DFT results

Ta2HfH4 (space group I41/a) by r²SCAN+rVV10 → highest plasma frequency of any direction 3.97 eV, difference between the highest and the lowest plasma frequency 0.73 eV